Calculated properties

formula	space group	functional	result
BiInS2	#166	r²SCAN+rVV10	energy above the convex hull 166 meV atom⁻¹; cohesive energy E_c 3.25 eV/atom; Fermi-level density of states 0.011 per eV per atom; Sommerfeld parameter γ from the bare DOS at E_F 0.12 mJ/(mol K²); volumetric mass density 6.30 g cm⁻³; formation energy with SOC -0.355 eV/atom
Co2ZnGa5	#84	r2SCAN meta-GGA	energy above the convex hull 0.0 meV atom⁻¹; cohesive energy E_c 3.33 eV/atom; Fermi-level density of states 0.21 per eV per atom; Sommerfeld parameter γ from the bare DOS at E_F 3.92 mJ/(mol K²); volumetric mass density 7.26 g cm⁻³
BaIn2Al2	#139	r2SCAN meta-GGA	energy above the convex hull 7 meV atom⁻¹; cohesive energy E_c 3.19 eV/atom; Fermi-level density of states 0.20 per eV per atom; Sommerfeld parameter γ from the bare DOS at E_F 2.35 mJ/(mol K²); volumetric mass density 5.25 g cm⁻³
Rb4NaCd3F12	#229	r2SCAN meta-GGA	energy above the convex hull 0.0 meV atom⁻¹; cohesive energy E_c 3.53 eV/atom; Fermi-level density of states 0.31 per eV per atom; Sommerfeld parameter γ from the bare DOS at E_F 14.6 mJ/(mol K²); volumetric mass density 4.58 g cm⁻³
Hf3Co2Zn3	#189	r2SCAN meta-GGA	energy above the convex hull 55 meV atom⁻¹; cohesive energy E_c 4.39 eV/atom; Fermi-level density of states 0.62 per eV per atom; Sommerfeld parameter γ from the bare DOS at E_F 11.76 mJ/(mol K²); volumetric mass density 10.92 g cm⁻³; formation energy with SOC -0.277 eV/atom
Mg4RhGe	#15	r2SCAN meta-GGA	energy above the convex hull 134 meV atom⁻¹; cohesive energy E_c 2.95 eV/atom; Fermi-level density of states 0.41 per eV per atom; Sommerfeld parameter γ from the bare DOS at E_F 5.76 mJ/(mol K²); volumetric mass density 3.67 g cm⁻³
Sc4Ru2CuSn	R-3m	r2SCAN meta-GGA	energy above the convex hull 82 meV atom⁻¹; cohesive energy E_c 5.01 eV/atom; Fermi-level density of states 0.54 per eV per atom; Sommerfeld parameter γ from the bare DOS at E_F 10.24 mJ/(mol K²); volumetric mass density 6.57 g cm⁻³; formation energy with SOC -0.523 eV/atom
NpCr2Si2C	P4/mmm	r2SCAN meta-GGA	energy above the convex hull 0.0 meV atom⁻¹; cohesive energy E_c 5.11 eV/atom; Fermi-level density of states 0.35 per eV per atom; Sommerfeld parameter γ from the bare DOS at E_F 4.98 mJ/(mol K²); volumetric mass density 8.03 g cm⁻³; formation energy with SOC -0.382 eV/atom
Y3ZnN	#63	r2SCAN meta-GGA	energy above the convex hull 71 meV atom⁻¹; cohesive energy E_c 4.63 eV/atom; Fermi-level density of states 0.45 per eV per atom; Sommerfeld parameter γ from the bare DOS at E_F 5.35 mJ/(mol K²); volumetric mass density 5.36 g cm⁻³
Y3RhPt2Al2Sn	#38	r2SCAN meta-GGA	energy above the convex hull 51 meV atom⁻¹; cohesive energy E_c 5.52 eV/atom; Fermi-level density of states 0.76 per eV per atom; Sommerfeld parameter γ from the bare DOS at E_F 16.20 mJ/(mol K²); volumetric mass density 8.52 g cm⁻³; formation energy with SOC -1.113 eV/atom
Y2ZnSi2	C2/m	r2SCAN meta-GGA	energy above the convex hull 61 meV atom⁻¹; cohesive energy E_c 4.55 eV/atom; Fermi-level density of states 0.54 per eV per atom; Sommerfeld parameter γ from the bare DOS at E_F 6.40 mJ/(mol K²); volumetric mass density 4.86 g cm⁻³
Ce4O3N	#221	r2SCAN meta-GGA	energy above the convex hull 10 meV atom⁻¹; cohesive energy E_c 6.41 eV/atom; Fermi-level density of states 0.55 per eV per atom; Sommerfeld parameter γ from the bare DOS at E_F 10.40 mJ/(mol K²); volumetric mass density 8.10 g cm⁻³
Pt4AuZn5	P4/mmm	r2SCAN meta-GGA	energy above the convex hull 4 meV atom⁻¹; cohesive energy E_c 3.90 eV/atom; Fermi-level density of states 0.22 per eV per atom; Sommerfeld parameter γ from the bare DOS at E_F 5.2 mJ/(mol K²); volumetric mass density 14.97 g cm⁻³; formation energy with SOC -0.523 eV/atom
Sc4Cu3In	#166	r2SCAN meta-GGA	energy above the convex hull 38 meV atom⁻¹; cohesive energy E_c 4.09 eV/atom; Fermi-level density of states 0.72 per eV per atom; Sommerfeld parameter γ from the bare DOS at E_F 13.52 mJ/(mol K²); volumetric mass density 5.49 g cm⁻³
PdAuF4	C2/c	r2SCAN meta-GGA	energy above the convex hull 95 meV atom⁻¹; cohesive energy E_c 2.99 eV/atom; Fermi-level density of states 0.31 per eV per atom; Sommerfeld parameter γ from the bare DOS at E_F 4.38 mJ/(mol K²); volumetric mass density 6.55 g cm⁻³; formation energy with SOC -1.155 eV/atom
PtCu6Zn2	#12	r2SCAN meta-GGA	energy above the convex hull 27 meV atom⁻¹; cohesive energy E_c 3.71 eV/atom; Fermi-level density of states 0.27 per eV per atom; Sommerfeld parameter γ from the bare DOS at E_F 5.67 mJ/(mol K²); volumetric mass density 10.57 g cm⁻³; formation energy with SOC -0.148 eV/atom